Computed values

According to DFT-PBEsol, HfPtCo2Ni2 (space group Imm2) (1 + 1 superlattice) has a mean Co–neighbor distance (6 nearest neighbors) of 2.352 Å.